First-principles data

1. ordered CaSe0.5S0.5 [P4/mmm, #123], at 600 K: DFT-r2SCAN lattice thermal conductivity (a) 6.0 W/(m K), lattice thermal conductivity (b) 6.0 W/(m K), lattice thermal conductivity (c) 5.0 W/(m K)
2. Al2O3 [Pna21, #33], at 300 K: DFT-r2SCAN lattice thermal conductivity 8.9 W/(m K), isotopically pure lattice thermal conductivity 9.0 W/(m K), lattice thermal conductivity in 100 nm grains 6.6 W/(m K), lattice thermal diffusivity 3.0 mm²/s, isochoric heat capacity 2.94 MJ/(m³ K), heat capacity weighted anharmonic linewidth percent of frequency 1.2 [experiment: Al2O3 (phase not stated): thermal conductivity 36 W/(m K) (alumina)]
3. SrGa2S4 [Cccm, #66], at 300 K: DFT-r2SCAN lattice thermal conductivity (a) 6.5 W/(m K), lattice thermal conductivity (b) 2.5 W/(m K), lattice thermal conductivity (c) 2.5 W/(m K)
4. SrCo6O11 [P63/mmc], at 600 K: r²SCAN+U lattice thermal conductivity (a) 6.7 W/(m K), lattice thermal conductivity (b) 6.7 W/(m K), lattice thermal conductivity (c) 4.6 W/(m K)
5. LiSiBO4 [I-4], at 600 K: DFT-r2SCAN lattice thermal conductivity (a) 12 W/(m K), lattice thermal conductivity (b) 12 W/(m K), lattice thermal conductivity (c) 12 W/(m K)
6. Ba2GeO4 [P21/c, #14], at 300 K: DFT-r2SCAN lattice thermal conductivity 0.97 W/(m K), isotopically pure lattice thermal conductivity 0.97 W/(m K), lattice thermal conductivity in 100 nm grains 0.88 W/(m K), lattice thermal diffusivity 0.49 mm²/s, isochoric heat capacity 2.00 MJ/(m³ K), heat capacity weighted anharmonic linewidth percent of frequency 6.0
7. L10 VPt, at 600 K: DFT-r2SCAN (remark: metallic, and in good metals electrons carry most of the heat; by r2SCAN, their part is 56 W/(m K) at 300 K; the lattice part leaves out scattering by electrons, so may be too high) lattice thermal conductivity (a) 12 W/(m K), lattice thermal conductivity (b) 12 W/(m K), lattice thermal conductivity (c) 4.2 W/(m K)
8. Mg4Te3S [Pmm2], at 300 K: r²SCAN+rVV10 lattice thermal conductivity 7.9 W/(m K), isotopically pure lattice thermal conductivity 8.2 W/(m K), lattice thermal conductivity in 100 nm grains 4.0 W/(m K), lattice thermal diffusivity 6.2 mm²/s, isochoric heat capacity 1.27 MJ/(m³ K), heat capacity weighted anharmonic linewidth percent of frequency 0.86
9. LuAlO3 [Pnma, #62], at 600 K: DFT-r2SCAN lattice thermal conductivity 5.2 W/(m K), isotopically pure lattice thermal conductivity 5.2 W/(m K), lattice thermal conductivity in 100 nm grains 3.9 W/(m K), lattice thermal diffusivity 1.4 mm²/s, isochoric heat capacity 3.81 MJ/(m³ K), heat capacity weighted anharmonic linewidth percent of frequency 3.2
10. ZnPd2PtO6 [Cmmm, #65], at 300 K: DFT-r2SCAN lattice thermal conductivity (a) 17 W/(m K), lattice thermal conductivity (b) 15 W/(m K), lattice thermal conductivity (c) 19 W/(m K)
11. Ni2MnSnO6 [R3, #146], at 600 K: r²SCAN+U lattice thermal conductivity 7.3 W/(m K), isotopically pure lattice thermal conductivity 7.4 W/(m K), lattice thermal conductivity in 100 nm grains 4.7 W/(m K), lattice thermal diffusivity 2.0 mm²/s, isochoric heat capacity 3.75 MJ/(m³ K), heat capacity weighted anharmonic linewidth percent of frequency 2.5
12. CuAu-ordered Ga2AsP [P-4m2], at 300 K: DFT-r2SCAN lattice thermal conductivity (a) 48 W/(m K), lattice thermal conductivity (b) 48 W/(m K), lattice thermal conductivity (c) 40 W/(m K) [experiment: GaP0.5As0.5 (alloy, F-43m): thermal conductivity 0.14 W/(cm K) (polycrystal, 273 K, Te-, Se- or Si-doped, n = 2-4e18 cm-3)]
13. La3YO6 [R-3, #148], at 300 K: DFT-r2SCAN lattice thermal conductivity 7.3 W/(m K), isotopically pure lattice thermal conductivity 7.3 W/(m K), lattice thermal conductivity in 100 nm grains 3.9 W/(m K), lattice thermal diffusivity 3.6 mm²/s, isochoric heat capacity 2.02 MJ/(m³ K), heat capacity weighted anharmonic linewidth percent of frequency 2.2
14. ZrNF [P21/c, #14], at 300 K: DFT-r2SCAN lattice thermal conductivity (a) 4.6 W/(m K), lattice thermal conductivity (b) 7.5 W/(m K), lattice thermal conductivity (c) 9.1 W/(m K)
15. CuCrGeS4 [Imma, #74], at 300 K: DFT-r2SCAN lattice thermal conductivity (a) 9.1 W/(m K), lattice thermal conductivity (b) 9.1 W/(m K), lattice thermal conductivity (c) 9.2 W/(m K)
16. TiP2Se6 [R3, #146], at 300 K: r²SCAN+rVV10 lattice thermal conductivity 3.9 W/(m K), isotopically pure lattice thermal conductivity 3.9 W/(m K), lattice thermal conductivity in 100 nm grains 2.4 W/(m K), lattice thermal diffusivity 2.6 mm²/s, isochoric heat capacity 1.46 MJ/(m³ K), heat capacity weighted anharmonic linewidth percent of frequency 1.0
17. MgGaRhO4 [P4122, #91], at 600 K: DFT-r2SCAN lattice thermal conductivity (a) 13 W/(m K), lattice thermal conductivity (b) 13 W/(m K), lattice thermal conductivity (c) 14 W/(m K)
18. SrCaZnAsP [Cmc21, #36], at 600 K: DFT-r2SCAN lattice thermal conductivity (a) 1.9 W/(m K), lattice thermal conductivity (b) 0.99 W/(m K), lattice thermal conductivity (c) 1.2 W/(m K)
19. Ti2Sn3O10 [Cmm2, #35], at 600 K: DFT-r2SCAN lattice thermal conductivity (a) 3.2 W/(m K), lattice thermal conductivity (b) 3.1 W/(m K), lattice thermal conductivity (c) 3.2 W/(m K)
20. BaGaAlSe4 [P4/nbm, #125], at 300 K: r²SCAN+rVV10 lattice thermal conductivity (a) 1.8 W/(m K), lattice thermal conductivity (b) 1.8 W/(m K), lattice thermal conductivity (c) 4.7 W/(m K)
21. Ca6SnO8 [Fm-3m], at 600 K: DFT-r2SCAN lattice thermal conductivity 4.3 W/(m K), isotopically pure lattice thermal conductivity 4.3 W/(m K), lattice thermal conductivity in 100 nm grains 3.1 W/(m K), lattice thermal diffusivity 1.6 mm²/s, isochoric heat capacity 2.73 MJ/(m³ K), heat capacity weighted anharmonic linewidth percent of frequency 4.2
22. reidite (ZrSiO4) [I41/a], at 600 K: DFT-r2SCAN lattice thermal conductivity (a) 8.9 W/(m K), lattice thermal conductivity (b) 8.9 W/(m K), lattice thermal conductivity (c) 6.0 W/(m K)
23. NbSiO4 [I41/amd, #141], at 600 K: DFT-r2SCAN lattice thermal conductivity 10 W/(m K), isotopically pure lattice thermal conductivity 10 W/(m K), lattice thermal conductivity in 100 nm grains 7.6 W/(m K), lattice thermal diffusivity 2.9 mm²/s, isochoric heat capacity 3.39 MJ/(m³ K), heat capacity weighted anharmonic linewidth percent of frequency 2.3
24. MnGaAlSe4 [I-4, #82], at 300 K: r²SCAN+rVV10 lattice thermal conductivity (a) 5.4 W/(m K), lattice thermal conductivity (b) 5.4 W/(m K), lattice thermal conductivity (c) 7.6 W/(m K)